Computed values

Nb3TeI7 in P3m1 was studied in r2SCAN+rVV10, where its net spin moment equals 0.00 Bohr magnetons per atom.
Ta4Pt in Fmmm was studied in EAM (force field) (remark: doubtful: it relaxed to a cell whose proportions differ from the given one's by over 8%), where its softest optical mode frequency at q = 0 (negative if unstable) equals 34.54 cm⁻¹.